DFT results

Compound	Space group	Functional	Unit cell volume (20 atoms) [Å³]
CNdPRu2	Cmcm	PBEsol	293.2